DFT-r2SCAN gives TaMn2B (#63) a unit cell volume of 173.8 Å³ and a number of atoms in the cell of 16.
PBE+U gives Eu4Au9Cd13 (P-6m2) a cell volume V (26 atoms) of 635.2 Å³.
DFT-r2SCAN gives AgCu2Al (P4/mmm) a unit cell volume (Z = 1) of 54.64 Å³.
PET-MAD-S 1.6 (machine-learned potential) predicts that Ga2Al2NP3 (#6) has a cell volume V (Z = 2) of 280.2 Å³.
DFT-PBEsol predicts that Mn3Fe2Co (#8) has a cell volume (Z = 2) of 128.3 Å³.
PET-OMat-S (machine-learned potential) gives Mg2Sc2Au (#139) a volume of the unit cell (10 atoms) of 219.4 Å³.
DFT-r2SCAN predicts that Pd2B (#58) has a cell volume of 76.12 Å³, a number of atoms in the cell of 6 and a volume per atom of 12.69 Å³.
r2SCAN+rVV10 gives RbMnFeS3 (C2221) a unit-cell volume (Z = 4) of 572.4 Å³ and a volume per atom of 23.85 Å³.
DFT-PBEsol predicts that CuBiTe2 (I-42d) has a unit cell volume (Z = 4) of 525.9 Å³.
DFT-PBEsol predicts that Mn2CrPd6 (#69) has a cell volume of 514.2 Å³ and a number of formula units Z of 4.
PBE+D3(BJ) gives InGa7Te3Se5 (P3m1) a unit cell volume (16 atoms) of 435.2 Å³ and a volume per atom of 27.20 Å³.
r2SCAN+rVV10 gives Cu2GaTe3 (#9) a cell volume (Z = 4) of 624.5 Å³.
DFT-r2SCAN predicts that YMgRhAg (#216) has a cell volume of 308.0 Å³ and a number of atoms in the cell of 16.
r2SCAN+rVV10 predicts that CsInGeTe4 (#3) has a cell volume (7 atoms) of 291.5 Å³ and a volume per atom of 41.64 Å³.
DFT-PBEsol gives ZrV2Te4 (#8) a unit cell volume (Z = 2) of 334.8 Å³.
DFT-PBE predicts that anti-Ruddlesden–Popper Ca4As2O has a unit cell volume (Z = 2) of 323.1 Å³.
r2SCAN+rVV10 gives Pb2CdSnCl8 (#10) a volume of the conventional unit cell (Z = 1) of 351.7 Å³.
DFT-r2SCAN gives Fe4Ni5 (#139) a unit cell volume (18 atoms) of 201.4 Å³.
DFT-r2SCAN gives Au4PdSn3 (Pmm2) a cell volume V (Z = 1) of 173.3 Å³ and a volume per atom of 21.67 Å³.
PW91 gives WC-type tungsten mononitride a unit-cell volume (Z = 1) of 20.74 Å³ and a volume per atom of 10.37 Å³.
SG4 gives Cu2Al (#65) a volume of the conventional unit cell (Z = 4) of 148.2 Å³.
DFT-r2SCAN predicts that Heusler Ni2NbGa has a conventional cell volume of 209.0 Å³ and a number of formula units Z of 4.
DFT-HSE06 gives Hf3ZrAl2 (#164) a cell volume V of 120.6 Å³, a number of atoms in the cell of 6 and a volume per atom of 20.10 Å³.
DFT-r2SCAN gives Pd5Au4Sn (#115) a unit cell volume of 327.8 Å³ and a number of formula units Z of 2.